Simulation summary

TiNb5 (P2/m) / PET-OMat-S (machine-learned potential) / unit cell volume 108.7 Å³ / number of atoms in the cell 6
LaOCl (P4/nmm, #129) / PET-OMat-S (machine-learned potential) / unit cell volume 119.1 Å³ / number of formula units Z 2
InCa5Si2 (I4/mcm, #140) / r²SCAN / unit cell volume 927.0 Å³ / number of atoms in the cell 32
NiLi2P4O12 (Pnma, #62) / HSE / unit-cell volume (76 atoms) 878.6 Å³